Computed values

The point defect Si<sub>Mg</sub> in beta-magnesium orthosilicate (8g site at (0.25, 0.63, 0.25)) was studied in DD-RSH-CAM (remark: further charges may be stable), where its trap level E<sub>t</sub> − E<sub>v</sub> (2+/0) equals 6.10 eV and its trap depth E<sub>c</sub> − E<sub>t</sub> (2+/0) equals 2.74 eV.

Within DFT-r2SCAN, a N<sub>O</sub>-H<sub>i</sub> pair in β-gallium oxide (space group C2/m) (remark: N_O–H_i(+5) may not be converged) is found to have a trap level E<sub>t</sub> − E<sub>v</sub> (5+/3+) of -0.26 eV.

Within r2SCAN with HSE06 band edges, the point defect Ba<sub>Sc</sub> in monoclinic BaSc<sub>2</sub>Si<sub>3</sub>O<sub>10</sub> (space group P2<sub>1</sub>/m) (remark: further charges may be stable) is found to have a trap level E<sub>t</sub> − E<sub>v</sub> (0/-) of 1.62 eV and a trap depth E<sub>c</sub> − E<sub>t</sub> (0/-) of 5.22 eV.

Sb on Ge's site in Sr7GeN6 (space group Pbcn) was studied in r2SCAN with HSE06 band edges, where its trap level E<sub>t</sub> − E<sub>v</sub> (+/0) equals 2.14 eV and its trap depth E<sub>c</sub> − E<sub>t</sub> (+/0) equals 0.01 eV.

Ti on Ca's site in Ca2Ti3O8 (space group C2/m) was studied in DD-RSH-CAM (remark: further charges may be stable), where its trap level E<sub>t</sub> − E<sub>v</sub> (3+/2+) equals 1.76 eV, its trap depth E<sub>c</sub> − E<sub>t</sub> (3+/2+) equals 4.09 eV and its trap level E<sub>t</sub> − E<sub>v</sub> (2+/+) equals 4.65 eV.

The point defect S<sub>i</sub> in orthorhombic Sc<sub>2</sub>SeS<sub>2</sub> (space group Immm) was studied in DFT-HSE06 (remark: further charges may be stable), where its trap level E<sub>t</sub> − E<sub>v</sub> (0/-) equals 2.11 eV and its trap depth E<sub>c</sub> − E<sub>t</sub> (0/-) equals 0.02 eV.

Within DFT-HSE06, the point defect Sn<sub>Bi</sub> in trirutile magnesium bismuthate (remark: further charges may be stable) is found to have a trap level E<sub>t</sub> − E<sub>v</sub> (0/-) of 0.64 eV and a trap depth E<sub>c</sub> − E<sub>t</sub> (0/-) of 0.40 eV.

An Al<sub>Si</sub>-Al<sub>Si</sub> pair in orthorhombic disilicon dinitride oxide (Si<sub>2</sub>N<sub>2</sub>O) (space group Cmc2<sub>1</sub>) was studied in DFT-r2SCAN, where its trap level E<sub>t</sub> − E<sub>v</sub> (0/-) equals 0.33 eV and its trap level E<sub>t</sub> − E<sub>v</sub> (-/2-) equals 1.41 eV.